L10 NiCu
functional: r²SCAN
pressure shift rate of the highest-frequency vibrational mode: 3.3 cm-1/GPa
mode Grüneisen parameter of the highest-frequency phonon: 2.17
minimum of −∂ln ωi/∂ln V over modes with ωi ≥ 50 cm-1: 1.84
modulus of volume elasticity: 192 GPa

trigonal Ba3P6O6N8 (space group P-3)
functional: r²SCAN
pressure shift rate of the highest-frequency vibrational mode: 2.4 cm-1/GPa
mode Grüneisen parameter of the highest-frequency phonon: 0.18
minimum of −∂ln ωi/∂ln V over modes with ωi ≥ 50 cm-1: 0.07
modulus of volume elasticity: 92 GPa

hexagonal SrNb4O11 (space group P6322)
functional: r²SCAN
pressure shift rate of the highest-frequency vibrational mode: 5.0 cm-1/GPa
mode Grüneisen parameter of the highest-frequency phonon: 0.97
minimum of −∂ln ωi/∂ln V over modes with ωi ≥ 50 cm-1: -1.86
modulus of volume elasticity: 173 GPa